When monoclinic Cs2ZnSnTe4 in C2/c is calculated with r2SCAN+rVV10, the volume of the unit cell is 2609 Å³ and the number of atoms in the cell is 64.
When ScSbSe2S in Pnma is calculated with DFT (r2SCAN), the cell volume is 524.4 Å³ and the number of formula units Z is 4.
When Y3Zr2Zn3 in Immm is calculated with DFT (r2SCAN), the conventional cell volume (Z = 2) is 363.7 Å³.
We ran SevenNet-l3i5 (machine-learned potential) on monoclinic AcLaTl2Te4 in P2/m and found that its unit cell volume is 321.3 Å³, its number of atoms in the cell is 8 and its volume per atom is 40.16 Å³.